According to MACE-MPA-0 (machine-learned potential), Zr8NiRuGa2 (P422) has a conventional cell volume of 239.4 Å³ and a number of atoms in the cell of 12. According to r2SCAN, trigonal Ge5Si (P3m1, no. 156) has a unit cell volume of 133.9 Å³ and a number of formula units Z of 1. According to PBEsol, trigonal BaZr6C3O6 (P-31m, no. 162) has a cell volume (Z = 1) of 244.8 Å³. At the PET-OMAD-S (machine-learned potential) level, PtPd2 (P-3m1) shows a cell volume (3 atoms) of 43.96 Å³. At the rev-vdW-DF2 level, tetragonal CaSbSe2F (P4/nmm, no. 129) shows a volume of the conventional unit cell (10 atoms) of 226.4 Å³. At the r2SCAN level, LuZr2TaPbC3 (P63mc) shows a unit cell volume of 248.2 Å³ and a number of formula units Z of 2. According to r2SCAN+rVV10, triclinic RhSbF8 (P-1, no. 2) has a unit cell volume of 270.4 Å³ and a number of atoms in the cell of 20. According to revTPSS, Ca2Bi (I4/mmm) has a cell volume of 395.7 Å³ and a number of formula units Z of 4. At the r2SCAN level, cubic Nb4Rh4Sn3Sb (P-43m, no. 215) shows a volume of the unit cell (12 atoms) of 234.7 Å³. At the PBEsol level, tetragonal Ca2Ni2O5 (P4/mmm, no. 123) shows a volume of the conventional unit cell (Z = 1) of 98.71 Å³. According to MS2, hexagonal Sc5Ga3 (P6_3/mcm, no. 193) has a unit-cell volume (16 atoms) of 332.3 Å³. According to r2SCAN+SOC, rhombohedral Na2MgSnBr6 (R3, no. 146) has a volume of the conventional unit cell (hexagonal axes, 30 atoms) of 894.9 Å³. According to r2SCAN+rVV10, tetragonal Eu4AsSe3 (I4/mmm, no. 139) has a cell volume of 445.6 Å³, a number of atoms in the cell of 16 and a volume per atom of 27.85 Å³. At the GFN1-xTB (tight binding) level, trigonal SnSi3 (P3m1, no. 156) shows a unit-cell volume of 194.8 Å³ and a number of formula units Z of 2. According to rVV10, orthorhombic WMo3Te8 (Imm2, no. 44) has a cell volume V of 638.3 Å³ and a number of formula units Z of 2. At the r2SCAN level, cubic Laves phase ZrMo2 shows a unit cell volume (24 atoms) of 438.5 Å³. According to r2SCAN, rhombohedral LiMg6V6O13 (R-3, no. 148) has a cell volume (hexagonal axes) of 736.3 Å³ and a number of atoms in the cell of 78. According to r2SCAN, monoclinic BaHfSiO5 (C2/c, no. 15) has a cell volume (32 atoms) of 454.7 Å³. At the r2SCAN level, chalcopyrite magnesium silicon nitride shows a cell volume V (16 atoms) of 169.0 Å³. According to SevenNet-0 (machine-learned potential), melilite-type dicalcium magnesium disilicate has a unit cell volume (Z = 2) of 315.8 Å³. At the r2SCAN level, orthorhombic AgVO2(IO3)2 (Pccn, no. 56) shows a unit cell volume of 2692 Å³ and a number of formula units Z of 16. According to PBEsol, La2Pd4ZnHg3 (C222) has a cell volume V of 418.7 Å³ and a number of formula units Z of 2. According to r2SCAN+rVV10, TiV2CN2 (P3m1) has a unit cell volume of 54.79 Å³, a number of formula units Z of 1 and a volume per atom of 9.131 Å³. According to PBEsol+D3(BJ), AsOF (R-3m) has a cell volume V (hexagonal axes) of 218.4 Å³ and a number of atoms in the cell of 18.